First-principles data

1. wurtzite AlN (space group P63mc), Be on Al's site next to C on N's site: HSE (remark: Be_Al–C_N(+6) can rearrange into a lower defect; Be_Al–C_N(+6) may not be converged; shallow levels aren't counted) upper limit of the stable charge-state range 6 e
2. C30H32N2O2 (space group P-1), at 1 GPa: non-SCC DFTB+LJ (tight binding) calculated direct band gap 1.186 eV
3. ZrZnGe(013) slab (space group Pnma, #62): r²SCAN γ_surf 1.32 J/m²
4. Cr2AlC MAX phase(20-21) slab (space group P6_3/mmc, #194), treated as non-magnetic: GGA-PBEsol γ_surf 2.45 J/m²
5. Mg3IrZn2 (space group P2/m, #10): r²SCAN bulk elastic modulus 83 GPa
6. Hf4NSe5 (space group C2/m, #12): r²SCAN distance between the nearest hafnium and nitrogen atoms 2.24 angstrom, distance between the nearest hafnium and selenium atoms 2.61 angstrom
7. I-43d bismuth germanate (100) covered by I4/mmm indium(001): r2SCAN+rVV10 with HSE06 band edges (remark: this method failed a lab check: a barrier's change between two metals on one substrate) Φ_Bp 3.07 eV
8. BeAg2GeSe4 (space group I-4), P substituting for Se, 1 in 16: r2SCAN+D3(BJ) (remark: doubtful: a missing or small moment may come from starting with too little spin, or none) substitution energy E_sub 1.40 eV